DFT results

DFT-r2SCAN gives silver tetrathiophosphate (Ag3PS4) in P-43n a ρ of 4.83 g/cm³.

DFT-r2SCAN gives Sc3C4 in Immm a ρ of 3.59 g/cm³, an energy relative to the most stable decomposition products of 55 meV atom⁻¹, a cohesive energy per atom of 6.58 eV per atom and a N(EF) of 0.23 per eV per atom.

DFT-r2SCAN gives DyCu4Al8 in I4/mmm a ρ of 5.41 g/cm³, an energy relative to the most stable decomposition products of -8 meV atom⁻¹ and a N(EF) of 0.25 per eV per atom.

r2SCAN+U predicts that MnY3O6 in R-3 has a ρ of 5.04 g/cm³ and an energy relative to the most stable decomposition products of 52 meV atom⁻¹.